Simulation summary

AsMn8Se7 (P-6m2, hexagonal) by DFT-PBEsol => net moment per formula unit 0.00 μB
FeMnNiPt (Pmmm, orthorhombic) by LAK (remark: another spin order may be lower) => net moment per formula unit 8.12 μB
AgAuNi2 (Fm-3m, cubic) by rSCAN (remark: another spin order may be lower) => net moment per formula unit 0.68 μB
Cu6NbSe8Ta (F-43m, cubic) by DFT-r2SCAN => net moment per formula unit 0.00 μB
Hf3PSe3 (I4132) by r2SCAN+rVV10 => net moment per formula unit 0.00 μB
Cu4TiW (F-43m, cubic) by DFT-PBE (remark: another spin order may be lower) => net moment per formula unit 1.62 μB
RbLiFe2O4 (Pma2) by DFT-r2SCAN => net moment per formula unit 0.00 μB
FeO2Pb (P4/mmm, tetragonal) by DFT-PBE (remark: another spin order may be lower) => net moment per formula unit 3.21 μB
TaW2Mo2 (I4/mmm) by DFT-r2SCAN => net moment per formula unit 0.00 μB
BiGe16Te15 (R-3m) by r2SCAN+rVV10 => net moment per formula unit 0.00 μB
MnCoNi6 (Pmm2) by DFT-PBEsol (remark: another spin order may be lower) => net moment per formula unit 8.43 μB
Cd2Co3N2Ni3 (P4mm, tetragonal) by DFT-PBEsol (remark: another spin order may be lower) => net moment per formula unit 3.37 μB
AlF5Zn (Immm, orthorhombic) by r2SCAN0 => net moment per formula unit 0.00 μB
AgInO6V2 (P4/mmm, tetragonal) by DFT-r2SCAN (remark: doubtful; another spin order may be lower) => net moment per formula unit 1.46 μB
CrIn3Ni12 (P4/mmm, tetragonal) by DFT-r2SCAN => net moment per formula unit 0.57 μB
Co2Ge3Sc3 (Cmcm, orthorhombic) by DFT-r2SCAN => net moment per formula unit 0.00 μB
BiCrSiO5 (C2/c) by DFT-PBEsol => net moment per formula unit 0.00 μB
MnNiRh5Ta (Pmmm, orthorhombic) by DFT-r2SCAN (remark: another spin order may be lower) => net moment per formula unit 3.98 μB
SrPt2Ga2 (I4/mmm) by DFT-r2SCAN => net moment per formula unit 0.00 μB
Co2HfSb4Si8Zr (I422, tetragonal) by DFT-r2SCAN => net moment per formula unit 0.00 μB
Cu3Mn5 (I4/mmm, tetragonal) by rSCAN (remark: not the ground state) => net moment per formula unit 17.69 μB
BiGeS4 (P-1, triclinic) by r2SCAN+rVV10 => net moment per formula unit 0.00 μB
Bi4Ru6O19 (P1) by DFT-r2SCAN => net moment per formula unit 0.00 μB
Ba3Hf2MnO9 (P-3m1, trigonal) by PBEsol+SOC (remark: other calculations of this phase find no net moment) => net moment per formula unit 3.0 μB